{"compound": "SrCaZnP2", "space_group": "Cmc21", "system": "holes", "method": "HSE06+SOC", "thermopower S with 1e+18 carriers/cm³ at 600 K [uV/K]": 524, "thermopower S with 1e+19 carriers/cm³ at 600 K [uV/K]": 328, "thermopower S with 1e+20 carriers/cm³ at 600 K [uV/K]": 153, "thermopower S with 1e+21 carriers/cm³ at 600 K [uV/K]": 57}
{"compound": "FeV(PO4)2(OH)2", "space_group": "P-1", "method": "r2SCAN+U shifted to the HSE06 gap", "direct absorption edge (α = 1 μm⁻¹) [eV]": 2.88, "theoretical absorption threshold measured from the band-gap energy [eV]": 0.12, "direct absorption edge (α = 10 μm⁻¹) [eV]": 3.01, "absorption coefficient at 589 nm from direct transitions [per μm]": 0.00, "ideal solar cell efficiency for a 0.5 μm thick absorber with direct absorption only [%]": 5.9}
{"compound": "ZnSiPSb", "space_group": "Cc", "method": "GGA-PBEsol", "remark": "doubtful", "mean electronic dielectric constant ε∞": 14.36, "n_avg (long-wavelength limit, mean over directions)": 3.789}
{"compound": "LaB6 on Si (111)", "method": "r²SCAN", "interface energy per unit area [J/m²]": 1.74}
{"compound": "RbK4CuO2S", "space_group": "P4/mmm", "method": "r²SCAN", "lowest Γ-point phonon frequency excluding acoustic modes (imaginary reported as negative) [1/cm]": 52.95}
{"compound": "Ba2CaRuSb3", "space_group": "P3m1", "method": "r²SCAN", "cell volume per atom [Å3/atom]": 35}
{"compound": "ScCu2Au", "space_group": "Pmmn", "method": "r²SCAN", "modulus of rigidity (G) [GPa]": 32.0, "modulus of elasticity [GPa]": 88.6, "Poisson coefficient": 0.38, "ρ_calc [g/cm³]": 10.1, "bulk modulus under hydrostatic loading [GPa]": 127, "universal elastic anisotropy index": 3.2}
{"compound": "Mo2FeB2 (molybdenum iron boride)", "space_group": "P4/mbm", "method": "r²SCAN", "ΔHf [eV atom⁻¹]": -0.5}
{"compound": "Zr2Co", "space_group": "I4/mcm", "method": "r²SCAN", "real part of the dielectric function at 633 nm": -3.9, "dielectric loss factor ε″ at 633 nm wavelength": 26}
{"compound": "Rb4CsH5", "space_group": "R-3m", "method": "r2SCAN+D4", "lowest Γ-point phonon frequency excluding acoustic modes (imaginary reported as negative) [1/cm]": 30.46, "mean electronic dielectric constant ε∞": 2.724, "n_avg (long-wavelength limit, mean over directions)": 1.650, "linear birefringence (e-ray index minus o-ray index)": 0.000}
{"compound": "K2NaSb", "space_group": "P63/mmc", "method": "r2SCAN+rVV10", "principal EFG component Vzz at the K site [×10²¹ V/m²]": -0.74, "ηQ(K)": 0.00, "magnitude of the K quadrupole coupling constant [MHz]": 1.07, "highest pure quadrupole resonance frequency of potassium [MHz]": 0.537, "principal EFG component Vzz at the Na site [×10²¹ V/m²]": 1.78, "ηQ(Na)": 0.00}
{"compound": "MnCrTi3(PO4)6", "space_group": "P1", "method": "r2SCAN+U", "elastic modulus c11 [GPa]": 209, "elastic modulus c12 [GPa]": 91.0, "elastic modulus c13 [GPa]": 70.0, "elastic modulus c22 [GPa]": 169, "elastic modulus c23 [GPa]": 66.8, "elastic modulus c33 [GPa]": 201}